Simulation summary

trigonal Cs<sub>2</sub>SO<sub>3</sub> (No. 164) / r2SCAN shifted to the HSE06 gap / refractive index at 589 nm (E ⊥ c): 1.68 / c-axis refractive index at 589 nm: 1.63
monoclinic PbPuH<sub>2</sub>F<sub>8</sub> (No. 12) / r2SCAN shifted to the HSE06 gap / refractive index n for 589 nm light polarised at 60° to the c axis: 1.56 / n<sub>b</sub>(589 nm): 1.60 / refractive index at 589 nm in a direction 29° from the a axis: 1.63
C16H10F10KNO (P-1) / r2SCAN+rVV10 shifted to the HSE06 gap / RI at 589 nm (vibration direction 21° from b): 1.51 / refractive index at 589 nm in a direction 29° from the a axis: 1.67 / refractive index n for 589 nm light polarised at 31° to the c axis: 1.87
orthorhombic NpNa<sub>3</sub>O<sub>4</sub> (No. 69) / r2SCAN shifted to the HSE06 gap / RI at 589 nm (along a): 1.78 / n<sub>b</sub>(589 nm): 1.93 / c-axis refractive index at 589 nm: 1.94
orthorhombic C<sub>4</sub>H<sub>14</sub>F<sub>5</sub>InN<sub>2</sub> (No. 72) / r2SCAN+rVV10 shifted to the HSE06 gap / RI at 589 nm (along a): 1.52 / n<sub>b</sub>(589 nm): 1.51 / c-axis refractive index at 589 nm: 1.52
NaLa2PaSe6 (R3) / r2SCAN+rVV10 shifted to the HSE06 gap / refractive index at 589 nm (E ⊥ c): 2.64 / c-axis refractive index at 589 nm: 2.62
triclinic C<sub>12</sub>H<sub>17</sub>NO<sub>3</sub>S (No. 2) / r2SCAN+rVV10 shifted to the HSE06 gap / RI at 589 nm (vibration direction 55° from b): 1.56 / refractive index at 589 nm in a direction 21° from the a axis: 1.75 / refractive index n for 589 nm light polarised at 31° to the c axis: 1.80
monoclinic GaBrCl (No. 12) / r2SCAN+rVV10 shifted to the HSE06 gap / n<sub>b</sub>(589 nm): 1.89 / refractive index at 589 nm normal to the ab plane: 1.97 / RI at 589 nm (along a): 2.11